{"formula": "orthorhombic strontium metaborate", "sg": "Pbcn", "xc": "DFT (r2SCAN)", "unit cell volume [Å³]": 344.1, "number of atoms in the cell": 28}
{"formula": "zinc-blende aluminum phosphide", "sg": "F-43m", "xc": "r2SCAN+rVV10", "unit cell volume [Å³]": 163.7, "number of formula units Z": 4, "volume per atom [Å³]": 20.46}